First-principles data

* Ca2Al2Hf2O9 [Pbcn], self-trapped hole: r²SCAN self-trapping energy 0.85 eV, level position above the VBM 2.17 eV, lattice distortion energy 1.32 eV, hopping barrier 0.42 eV
* Nb$_2$SrO$_6$ [P2$_1$/c], electron trapped by its own lattice distortion: r²SCAN self-trapping energy 0.20 eV, trap level below the conduction band edge 0.64 eV, lattice distortion energy 0.44 eV
* Ag$_3$AsS$_4$ [Pmn2$_1$], electron trapped by its own lattice distortion: r²SCAN (remark: no self-trapped carrier was found) self-trapping energy 0.00 eV
* Cu6Zn3As4S12 [R3], self-trapped electron: r²SCAN (remark: no self-trapped carrier was found) self-trapping energy 0.00 eV
* La$_2$O$_2$Te [I4/mmm], self-trapped hole (STH): r²SCAN (remark: no self-trapped carrier was found) self-trapping energy 0.00 eV
* CaP$_2$O$_6$ [Cc], self-trapped hole (STH): r²SCAN self-trapping energy 1.01 eV, level position above the VBM 2.70 eV, lattice distortion energy 1.69 eV, hopping barrier 0.51 eV
* Ba2TeSe2 [I4/mmm], self-trapped electron: r²SCAN+rVV10 self-trapping energy 0.31 eV, trap level below the conduction band edge 1.20 eV, lattice distortion energy 0.89 eV, hopping barrier 0.31 eV
* Ca2(C2O4)Cl2·2H2O [C2/m], self-trapped hole: r²SCAN self-trapping energy 1.21 eV, level position above the VBM 3.16 eV, lattice distortion energy 1.95 eV, hopping barrier 1.21 eV